Calculated properties

When the potassium magnesium oxide K2MgO2 (space group Ibam) is calculated with DFT-r2SCAN, the E above hull is 11 meV atom⁻¹, the cohesion energy is 3.71 eV per atom and the density ρ is 2.65 g/cm³. When the silver plutonium fluoride AgPuF6 (space group R-3) is calculated with DFT-r2SCAN, the E above hull is 57 meV atom⁻¹, the cohesion energy is 4.30 eV per atom, the density ρ is 5.25 g/cm³ and the formation energy with SOC is -2.919 eV per atom.